DFT results

tetragonal Ni2AuGa2 in P4/mbm / r2SCAN meta-GGA / avg. Bader charge (Ni) -0.27 e / avg. Bader charge (Au) -0.40 e / avg. Bader charge (Ga) 0.47 e